silicon (Si), substitutional magnesium impurity, at the chemical potential limit most favorable to the defect / r2SCAN with HSE06 band edges (remark: further charges may be stable) / formation energy with Fermi level in mid gap: 2.94 eV
ScOsGe (space group P-62m) / r²SCAN / electron phonon coupling lambda: 0.35 / three lowest branches share of lambda: 25 % / superconducting temperature: 0.00 K / superconducting temperature anisotropic: 0.37 K / Sommerfeld coefficient with phonon enhancement: 2.1 mJ/(K² mol of formula units) / states of both spins at Fermi level: 0.22 per eV per atom